PbBaF6 in R-3 (+6.75% [1-100]/[0001] shear strain) was studied in HSE06+BSE, where its binding energy of the first direct exciton equals 2.091 eV, its lowest bright exciton energy equals 3.693 eV and its index of refraction n at a wavelength of 589 nm accounting for electron-hole attraction equals 1.733.

WBa2N3 in P-1 was studied in DFT-r2SCAN, where its energy separation ΔE to the next valence band equals 1.57 eV.